Simulation summary

Q: What does r²SCAN give for CmCu2P2 [P-3m1, #164]?
A: The N_6d(E_F) of curium in states/(eV·Cm atom) is 0.32, the N_5f(E_F) of curium in states/(eV·Cm atom) is 0.18, the PDOS(E_F) of copper 3d orbitals per eV per atom of Cu is 0.31 and the PDOS(E_F) of phosphorus 3p orbitals per eV per atom of P is 0.56.

Q: What does r²SCAN give for the 121Sb Mössbauer spectrum of Zr6Sb2N [C2/m]?
A: The isomeric shift of Sb referred to InSb is 2.15 mm/s, the Sb Mössbauer quadrupole coupling constant e²qQ is -2.78 mm/s, the zz component of the Sb electric-field-gradient tensor in its principal axis system is 6.35 ×10²¹ V/m² and the quadrupole asymmetry parameter for antimony is 0.02.

Q: What does HISS give for a neutral antimony-on-tellurium antisite defect (3-fold site) in a sheet of ordered BiSbSe1.5Te1.5 (20-atom simulation cell)?
A: The total spin magnetic moment of the cell is 1 Bohr magnetons and the maximum spin magnetic moment on a single atom is 0.225 Bohr magnetons.

Q: What does r2SCAN+rVV10 give for C18H18Cu3N18Na2O6 [P-1, #2]?
A: The elastic constant C11 is 20.6 GPa, the elastic constant C12 is 15.2 GPa, the elastic constant C13 is 9.6 GPa, the elastic constant C22 is 27.3 GPa, the elastic constant C23 is 11.5 GPa and the elastic constant C33 is 19.4 GPa.

Task: estimate the r²SCAN result for MgInAlTe4 [I-4, #82] (uniaxial strain ∥ [100]: +2%).
Answer: wavenumber of the lowest-lying optical phonon at the Brillouin zone centre (negative if imaginary) 55.83 cm⁻¹, average ε_∞ 6.868 and n_∞ (orientational average) 2.621

Q: What does r²SCAN give for CoNi3Si4(012) surface [P21/m, #11] (without spin polarization)?
A: The specific surface energy is 1.8 J/m^2.

Task: estimate the r2SCAN shifted to the HSE06 gap result for K2Sr2PuO6 [C2/m, #12].
Answer: calculated absorption threshold measured from the band-gap energy 0.04 eV, optical absorption edge at 10 μm⁻¹ (direct transitions only) 4.18 eV, direct optical absorption coefficient α at λ = 589 nm 0.00 per μm and ideal solar conversion efficiency of a 0.5 micron thick PV cell without phonon-assisted absorption 3.2 %

Q: What does r²SCAN give for Cu on Ga's site next to Si on As's site in zinc-blende GaAs [F-43m] (remark: Cu_Ga–Si_As can rearrange into a lower defect)?
A: The relative energy of the most stable configuration found at 4.7 Å separation (q = -3, closest pair set to zero) is -0.42 eV.